Crystal & Space group & Theory & Result \\
\hline
SrZn5 & P6/mmm & r2SCAN & plasma energy in r2SCAN 6.05 eV; resistivity at 300 K of a square wire 8 nm wide in r2SCAN 18.6 μΩ cm; phonon-limited resistivity at 77 K by Ziman's formula in r2SCAN 2.89 μΩ cm; Drude lifetime of the electrons at 300 K in r2SCAN 8.8 fs; rise of the phonon-limited resistivity with temperature at 300 K in r2SCAN 0.349 % per K; ratio of the highest to the lowest resistivity by direction in r2SCAN 1.62 \\
B20 SnRh & - & the bands' velocities (r2SCAN, with PBEsol's spin-orbit correction) & plasma energy in r2SCAN 1.81 eV \\